formula & space group & method & unit cell volume (Z = 4) [Å³] \\
\hline
ZrGe & Cmcm & r2SCAN & 150.1 \\